DFT results

| formula | symmetry | case | theory | result |
|---|---|---|---|---|
| monoclinic Br$_{6}$Cs$_{3}$NaRb$_{2}$ | C2/m | - | r²SCAN+rVV10 | electron eff. mass (3° off the (100) normal) 0.38 mₑ; effective electron mass m*$_{e}$ (⊥ to that direction) 0.39 mₑ |
| junction between Ge and Si$_{0.3125}$Ge$_{0.6875}$ (substrate: Ge(110)) | - | - | HSE06 + SOC | conduction-band edge of Si$_{0.3125}$Ge$_{0.6875}$ above that of Ge -0.030 eV; valence-band edge of Ge above that of Si$_{0.3125}$Ge$_{0.6875}$ 0.207 eV; theoretical bandgap of Ge 0.716 eV; theoretical bandgap of Si$_{0.3125}$Ge$_{0.6875}$ 0.893 eV |
| hexagonal Au$_{2}$GaMg | P6$_{3}$/mmc | - | r2SCAN | electron–phonon coupling constant λ 0.32; percentage of the electron-phonon coupling constant λ from the three lowest branches 21 %; superconducting critical temperature T$_{c}$ 0.00 K; anisotropic T$_{c}$ 0.00 K; electronic heat capacity coefficient renormalised by electron-phonon coupling 2.6 mJ/(K² mol of formula units); spin-summed Fermi-level DOS 0.21 per eV per atom |
| monoclinic Ca$_{2}$InO$_{6}$Os | P2$_{1}$/c | - | r2SCAN | VB1–VB2 splitting in the spin channel of the VBM 0.13 eV |
| L12 FePd$_{3}$ | - | (110) surface plane, outermost layer half a plane of FePd, subsurface 2 Pd | r2SCAN | direction-averaged surface stress (tensile positive) 2.0 N/m |
| monoclinic EuF$_{5}$Ni | C2/c | - | r²SCAN+U | mean atoms-in-molecules (AIM) basin volume for Eu 15.1 Å³; mean atoms-in-molecules (AIM) basin volume for Ni 8.8 Å³; mean atoms-in-molecules (AIM) basin volume for F 15.7 Å³ |
| orthorhombic CoLaMg$_{2}$ | Cmcm | - | r2SCAN | mean atoms-in-molecules (AIM) basin volume for La 27.5 Å³; mean atoms-in-molecules (AIM) basin volume for Mg 12.9 Å³; mean atoms-in-molecules (AIM) basin volume for Co 38.6 Å³ |
| NaNiRuF6 | C2/m | - | r²SCAN+U | mean combined spin moment of each Ru atom and the polarization it induces 1 Bohr magnetons |